| Crystal | Symmetry | Method | Phonon entropy S_ph(50 K) [J/(mol K)] | Phonon entropy S_ph(100 K) [J/(mol K)] | Phonon entropy S_ph(200 K) [J/(mol K)] | Phonon entropy S_ph(298 K) [J/(mol K)] | Phonon entropy S_ph(600 K) [J/(mol K)] | Phonon entropy S_ph(1000 K) [J/(mol K)] |
|---|---|---|---|---|---|---|---|---|
| Hf2ZrS6 | C2/m, No. 12 | r²SCAN+rVV10 | 30.6 | 83.7 | 186.3 | 262.8 | 411.3 | 524.7 |
| BaAuS6 | P-1 | r²SCAN+rVV10 | 41.6 | 104.8 | 204.0 | 272.8 | 404.8 | 504.8 |